{"compound": "PbBiO2Cl", "space_group": "Cmcm", "method": "PBE", "formation enthalpy [eV atom⁻¹]": -1.27}
{"compound": "DyZnAsO", "space_group": "P4/nmm", "method": "r2SCAN", "mh* along the heaviest direction [m_0]": 1.81, "separation ΔE between the top valence band and the next lower band at the hole band edge [eV]": 0.66, "minimum energy spacing between the highest and second-highest valence bands near the band edge [eV]": 0.00, "magnitude of the exchange splitting of the valence band edge [eV]": 0.00}
{"compound": "BaAu2BiSb", "space_group": "P21/m", "method": "r²SCAN+rVV10", "plasma frequency [eV]": 3.79, "rms band velocity at the Fermi level [×10⁵ m/s]": 6.78, "ρ0 × λ [×10⁻¹⁶ Ω m²]": 25.0, "lowest plasma frequency ωp [eV]": 2.21, "ωp,max [eV]": 4.51, "product of bulk resistivity and mean free path (ρ0λ) along the optimal axis [×10⁻¹⁶ Ω m²]": 19.1}
{"compound": "Pb6In10S21", "space_group": "C2/m", "method": "r2SCAN", "E(VB) − E(VB−1) [eV]": 0.11}
{"compound": "Ba₂YCu₅S₆", "space_group": "C2/m", "method": "r2SCAN", "average QTAIM charge of Ba [e]": 1.47, "average QTAIM charge of Y [e]": 1.99, "average QTAIM charge of Cu [e]": 0.41, "average QTAIM charge of S [e]": -1.17}
{"compound": "SrAg₂Zn", "space_group": "Cmcm", "method": "r2SCAN", "interband contribution to ε2 at 3 eV": 3.1, "interband contribution to ε2 at 5 eV": 3.0}
{"compound": "PtGaS", "space_group": "P2₁", "method": "r2SCAN", "ΔE_hull [meV atom⁻¹]": 117, "cohesive energy (E_coh) [eV atom⁻¹]": 4.41, "density ρ [g/cc]": 9.49, "formation enthalpy with spin-orbit coupling [eV atom⁻¹]": -0.570}
{"compound": "PbV₆O₁₁", "space_group": "C2/m", "method": "r²SCAN+U", "Pb 6s PDOS at EF (states/eV/Pb atom)": 0.00, "Pb 6p PDOS at EF (states/eV/Pb atom)": 0.006, "V 3d PDOS at EF (states/eV/V atom)": 0.17, "O 2p PDOS at EF (states/eV/O atom)": 0.026}
{"compound": "Ba3Rh2Bi4", "space_group": "I212121", "system": "no spin", "method": "r2SCAN", "density ρ [g/cc]": 8.13, "cohesive energy (E_coh) [eV atom⁻¹]": 3.49, "DOS at the Fermi level [per eV per atom]": 0.703}
{"compound": "Cd₄MnPd₅", "space_group": "P4/mmm", "system": "spins alternating (110) planes", "method": "PBEsol", "remark": "doubtful", "energy referenced to the solution from a ferromagnetic initial guess [meV per Mn atom]": -111.4}
{"compound": "RbLiCl₂", "space_group": "Cmcm", "method": "r2SCAN", "lowest zone-center optical phonon frequency (negative if imaginary) [1/cm]": 26.47, "mean clamped-ion dielectric constant": 2.384, "n∞ (orientational average)": 1.544}
{"compound": "Ba₂InRhO₆", "space_group": "Fm3̄m", "method": "r2SCAN", "wavelength of the reflectance dip [nm]": 490, "reflectivity at the bottom of the spectral dip [%]": 13}